Calculations on monoclinic Mn2HfTe4 [C2/m] with r2SCAN+rVV10 yield an elastic constant (C11) of 81.3 GPa, an elastic constant (C12) of 31.8 GPa, an elastic constant (C13) of 31.9 GPa, an elastic constant (C22) of 81.8 GPa, an elastic constant (C23) of 20.3 GPa and an elastic constant (C33) of 92.1 GPa.
Calculations on monoclinic Rb2TbHoTe4 [P2/m] with r2SCAN+rVV10 yield an electrons per atom (filled shells, Rb 4p) of 6.0, a band centre from the valence band top (filled shells, Rb 4p) of -11.22 eV, an electrons per atom (filled shells, Tb 5d) of 1.8, an electrons per atom (filled shells, Ho 5d) of 1.8, an electrons per atom (filled shells, Te 5s) of 1.7 and a band centre from the valence band top (filled shells, Te 5s) of -10.09 eV.
With r2SCAN+U, we obtain for Y2FeCrO6 [P21/c] a bulk over shear modulus of 2.06, a longitudinal sound speed of 7.60 km/s, a transverse sound speed of 4.13 km/s, a mean sound speed of 4.61 km/s, a Debye temperature of 614 K and a minimum lattice thermal conductivity of 1.8 W/(m K).
With r2SCAN+rVV10, we obtain for KBr2Cl4 [I-42d] a magnetisation of 0.051 T and a spin polarisation at Fermi level of -44 %.
With r2SCAN+SOC, we obtain for tetragonal Tl2TiCl5F [I4mm] a valence spin splitting of 0.00 meV and a conduction spin splitting of 0.00 meV.
With r2SCAN shifted to the HSE06 gap, we obtain for antifluorite K2O [Fm-3m] a refractive index at long wavelengths of 1.69, an electronic permittivity of 2.87, a refractive index at 589 nm of 1.75, a Abbe number of 16, an onset of direct absorption at 1 per μm of 3.67 eV and a calculated onset above band gap of 0.51 eV.
With r2SCAN shifted to the HSE06 gap, we obtain for BaSrInSbO6 [F-43m] an onset of direct absorption at 10 per μm of 5.39 eV, a direct absorption at 589 nm of 0.00 per μm and an efficiency of an ideal solar cell 0.5 μm thick by direct absorption of 0.9 %.
With HSE06+SOC, we obtain for CsK2Sb [Fm-3m] a undoped Seebeck coefficient with scattering by density of states (900 K) of -845 μV/K.